Formula, Symmetry, System, Method, Result
MgBaS₂O₈, R3̄, "(101̄0)-plane biaxial strain: +2.4%, cell clamped out of plane", r²SCAN, lowest zone-center optical phonon frequency (negative if imaginary) 79.11 cm⁻¹; mean electronic dielectric constant ε∞ 2.575; static refractive index n(0) averaged over directions 1.605
CuBO₂, I4̄2d, -, GGA-PBEsol, lowest zone-center optical phonon frequency (negative if imaginary) 104.3 cm⁻¹
YCuTe₂, I4̄2d, -, PET-MAD-S 1.6 (machine-learned potential), lowest zone-center optical phonon frequency (negative if imaginary) 37.39 cm⁻¹
CuSr₆N, C2/m, lattice parameters set to Sr₆AuN values, PET-MAD-S 1.6 (machine-learned potential), lowest zone-center optical phonon frequency (negative if imaginary) 56.49 cm⁻¹